[r2SCAN] Sc₄InC₂Bi (P6̄m2): absorption of a small sphere in water (400 to 700 nm) = 19 μm²/μm³, absorption of a small sphere in water (700 to 1350 nm) = 5.9 μm²/μm³
[r2SCAN with HSE06 band edges] wurtzite GaN, Mn in an interstitial position: unpaired electrons (charge +3) = 4, unpaired electrons (charge +2) = 5, unpaired electrons (charge +1) = 4, unpaired electrons (charge 0) = 3